[r2SCAN] Ta2CAs [P63/mmc]: volume of the conventional unit cell = 113.6 Å³, number of formula units Z = 2
[r2SCAN+U] LaFe(BO3)2 [R-3]: volume of the conventional unit cell (hexagonal axes) = 337.8 Å³, number of formula units Z = 3
[HSE06] ScAl2Si [I4/mmm]: volume of the conventional unit cell = 133.6 Å³, number of formula units Z = 2
[PET-OMAD-S (machine-learned potential)] Zr3ZnP [Cmcm]: volume of the conventional unit cell = 389.3 Å³, number of formula units Z = 4, volume per atom = 19.46 Å³